formula; symmetry; system; functional; longest distance from As to its first shell of neighbours [Å]; strain normal to the (001) plane [%]
Ga3AlN3As; Pm, monoclinic; -1.2% isotropic strain within the (001) plane; r2SCAN; 2.331; 0.900